Calculated properties

Within DFT-r2SCAN, S on O's site next to Y on Hf's site in monoclinic HfO2 (P21/c) (remark: S_O–Y_Hf(+7) may not be converged; S_O(+8) may not be converged; a level of S_O–Y_Hf may be missing) is found to have a binding energy (positive if they attract) (S_O(+8) + Y_Hf(-1) → S_O–Y_Hf(+7)) of 1.65 eV. Within PBE0, the complex formed by substitutional carbon on the nitrogen site and substitutional germanium on the silicon site in β-Si3N4 (P63/m, no. 176) (remark: some electrons of C_N–Ge_Si(-3) may be the host's own) is found to have a binding energy (positive if they attract) (C_N(-1) + Ge_Si(-2) → C_N–Ge_Si(-3)) of -1.01 eV. The complex formed by substitutional selenium on the arsenic site and substitutional silicon on the gallium site in zinc-blende GaAs (F-43m, no. 216) was studied in DFT-HSE06, where its binding energy (positive if they attract) (Se_As(+1) + Si_Ga(+1) → Se_As–Si_Ga(+2)) equals -0.58 eV and its binding energy (positive if they attract) (Se_As(+1) + Si_Ga(+1) + 2 e⁻ → Se_As–Si_Ga(0)) equals -0.05 eV. Within DFT-HSE06, the complex formed by substitutional fluorine on the sulfur site and substitutional oxygen on the sulfur site in 2H-MoS2 is found to have a binding energy (positive if they attract) (Fermi level at the valence band's top) of 0.31 eV, a binding energy (positive if they attract) (Fermi level at mid-gap) of 0.32 eV, a binding energy (positive if they attract) (Fermi level at the conduction band's bottom) of 0.28 eV and a binding energy (positive if they attract) (between neutral defects) of 0.32 eV. Within DFT-HSE06, the phosphorus–vacancy pair (E center) in diamond cubic Si is found to have a binding energy (positive if they attract) (P_Si(+1) + v_Si(0) → P_Si–v_Si(+1)) of 0.73 eV and a binding energy (positive if they attract) (P_Si(+1) + v_Si(-1) → P_Si–v_Si(0)) of 1.26 eV. The complex formed by a lanthanum vacancy and interstitial hydrogen in hexagonal La2O3 (P-3m1, no. 164) was studied in DFT-r2SCAN, where its binding energy (positive if they attract) (v_La(-3) + H_i(+1) → v_La–H_i(-2)) equals 1.46 eV and its binding energy (positive if they attract) (v_La(-3) + H_i(-1) → v_La–H_i(-4)) equals -0.16 eV. Be on Ga's site next to C on As's site in CuAu-I ordered InGaAs2 (P-4m2) (an ordered alloy) was studied in DFT-r2SCAN, where its binding energy (positive if they attract) (Be_Ga(-1) + C_As(-1) → Be_Ga–C_As(-2)) equals -0.44 eV. Within PBE0, O on N's site next to Si on Al's site in wurtzite AlN (P63mc) is found to have a binding energy (positive if they attract) (O_N(+1) + Si_Al(+1) → O_N–Si_Al(+2)) of -1.11 eV and a binding energy (positive if they attract) (O_N(-1) + Si_Al(+1) → O_N–Si_Al(0)) of 1.53 eV. The complex formed by substitutional tantalum on the tin site and interstitial hydrogen in rutile SnO2 (P42/mnm, no. 136) was studied in DFT-HSE06, where its binding energy (positive if they attract) (Fermi level at the valence band's top) equals -0.32 eV, its binding energy (positive if they attract) (Fermi level at mid-gap) equals -0.32 eV, its binding energy (positive if they attract) (Fermi level at the conduction band's bottom) equals -0.32 eV and its binding energy (positive if they attract) (between neutral defects) equals -0.32 eV. Cl on O's site next to N on O's site in monoclinic ZrO2 (P21/c) was studied in DFT-HSE06, where its binding energy (positive if they attract) (Cl_O(+1) + N_O(+2) → Cl_O–N_O(+3)) equals 0.34 eV, its binding energy (positive if they attract) (Cl_O(+1) + N_O(-1) → Cl_O–N_O(0)) equals 0.25 eV and its binding energy (positive if they attract) (Cl_O(0) + N_O(-1) → Cl_O–N_O(-1)) equals 0.15 eV. Within DFT-HSE06, the complex formed by substitutional lithium on the gallium site and substitutional tin on the gallium site in beta-Ga2O3 is found to have a binding energy (positive if they attract) (Li_Ga(+1) + Sn_Ga(+1) → Li_Ga–Sn_Ga(+2)) of -0.06 eV, a binding energy (positive if they attract) (Li_Ga(0) + Sn_Ga(+1) → Li_Ga–Sn_Ga(+1)) of 0.20 eV, a binding energy (positive if they attract) (Li_Ga(-1) + Sn_Ga(+1) → Li_Ga–Sn_Ga(0)) of 0.54 eV and a binding energy (positive if they attract) (Li_Ga(-2) + Sn_Ga(+1) → Li_Ga–Sn_Ga(-1)) of 0.97 eV. A vacancy of Ge next to interstitial H in alpha-quartz GeO2 (P3121) was studied in PBE0 (remark: v_Ge–H_i can rearrange into a lower defect; v_Ge can rearrange into a lower defect), where its binding energy (positive if they attract) (v_Ge(-1) + H_i(+1) → v_Ge–H_i(0)) equals 2.95 eV and its binding energy (positive if they attract) (v_Ge(-2) + H_i(+1) → v_Ge–H_i(-1)) equals 3.25 eV. The complex formed by substitutional magnesium on the zinc site and a zinc vacancy in InGaZnO4 (P2/m, no. 10) (ordered mixed crystal) was studied in DFT-HSE06 (remark: the host may rearrange around Mg_Zn–v_Zn(0); the host may rearrange around v_Zn(0)), where its binding energy (positive if they attract) (between neutral defects) equals 0.06 eV. The complex formed by a beryllium substitutional and a native carbon interstitial in cubic diamond (C) was studied in DFT-HSE06, where its binding energy (positive if they attract) (Fermi level at the conduction band's bottom) equals -0.26 eV. The complex formed by a nitrogen antisite on the boron site and a boron vacancy in h-BN was studied in DFT-HSE06 (remark: v_B can rearrange into a lower defect), where its binding energy (positive if they attract) (N_B(+1) + v_B(0) → N_B–v_B(+1)) equals 2.94 eV, its binding energy (positive if they attract) (N_B(+1) + v_B(-1) → N_B–v_B(0)) equals 2.68 eV, its binding energy (positive if they attract) (N_B(0) + v_B(-1) → N_B–v_B(-1)) equals 1.33 eV and its binding energy (positive if they attract) (N_B(0) + v_B(-2) → N_B–v_B(-2)) equals 1.29 eV. The complex formed by substitutional carbon on the aluminum site and substitutional germanium on the aluminum site in α-Al2O3 (R-3c, no. 167) was studied in DFT-HSE06 (remark: C_Al–Ge_Al(-4) can rearrange into a lower defect; C_Al–Ge_Al(-4) has rearranged away from the named sites; the host may rearrange around C_Al–Ge_Al(-4); C_Al–Ge_Al(-4) may not be converged; the host may rearrange around C_Al(-3)), where its binding energy (positive if they attract) (C_Al(-3) + Ge_Al(-1) → C_Al–Ge_Al(-4)) equals 1.23 eV.